Calculated properties

ThGeN (space group P21/m) / r²SCAN / E above hull 0.0 meV atom⁻¹ / E_coh per atom 6.18 eV atom⁻¹ / total DOS at the Fermi energy 0.35 per eV per atom / bare electronic specific heat coefficient γ 2.46 mJ/(mol K²) / mass per unit volume 8.63 g cm⁻³ / SOC-corrected formation energy -1.312 eV atom⁻¹
melt-quenched amorphous Al-Si-Mg-P-O (cation ratio Al:Si:Mg:P = 40:30:23:7) / r²SCAN+rVV10 (remark: a learned potential made the glass) / phonon contribution to the entropy at 300 K 1.71 k_B per atom / zero-point energy per atom 94.1 meV atom⁻¹
In2Cr3O12 (space group Ia-3d) / r²SCAN, harmonic / ratio of the frequencies just above and just below the lowest phonon gap in r2SCAN (1 for a gapless spectrum) 1.12 / zero-point energy (ZPE) calculated with r2SCAN 76.9 meV atom⁻¹ / entropy of lattice vibrations at 298 K at the r2SCAN level 343 J/(mol K)
Ca₂PdPt₄Si₃ (space group P4̄m2, #115) / r²SCAN / E above hull 93 meV atom⁻¹ / E_coh per atom 5.41 eV atom⁻¹ / total DOS at the Fermi energy 0.55 per eV per atom / bare electronic specific heat coefficient γ 12.9 mJ/(mol K²) / mass per unit volume 9.87 g cm⁻³ / SOC-corrected formation energy -0.893 eV atom⁻¹
SrPd₄O₈ (space group R3̄m, #166) / r²SCAN / phonon entropy Sph(50 K) 20 J/(mol K) / phonon entropy Sph(100 K) 62 J/(mol K) / phonon entropy Sph(200 K) 159 J/(mol K) / phonon entropy Sph(298 K) 247 J/(mol K) / phonon entropy Sph(600 K) 442 J/(mol K) / phonon entropy Sph(1000 K) 601 J/(mol K)
Tc₃Pd (space group P6₃/mmc, #194) / r²SCAN / E above hull 0.0 meV atom⁻¹ / E_coh per atom 5.81 eV atom⁻¹ / total DOS at the Fermi energy 0.39 per eV per atom / bare electronic specific heat coefficient γ 3.68 mJ/(mol K²) / mass per unit volume 11.64 g cm⁻³
Sc₂TiMnSi₂(001) slab (space group P4̄m2, #115), d_slab = 7.0 Å / PBEsol+DMFT / electronic specific heat coefficient 37.080 mJ/(mol K²)
CdIn₄Sb₄Se (space group R3m, #160) / r²SCAN+rVV10 / phonon entropy Sph(50 K) 92 J/(mol K) / phonon entropy Sph(100 K) 199 J/(mol K) / phonon entropy Sph(200 K) 348 J/(mol K) / phonon entropy Sph(298 K) 443 J/(mol K) / phonon entropy Sph(600 K) 615 J/(mol K) / phonon entropy Sph(1000 K) 741 J/(mol K)